According to r2SCAN+U and HSE06, KMnCl<sub>3</sub> (potassium manganese chloride) in P4/mbm has a highest polar LO phonon frequency of 292 cm⁻¹. At the r²SCAN level, Zr<sub>3</sub>Pd<sub>4</sub>Bi<sub>4</sub> intermetallic in I-42m shows a highest polar LO phonon frequency of 202 cm⁻¹. According to r2SCAN+rVV10 and HSE06, CrPSe<sub>2</sub>S<sub>2</sub> in C2/m has a highest polar LO phonon frequency of 600 cm⁻¹.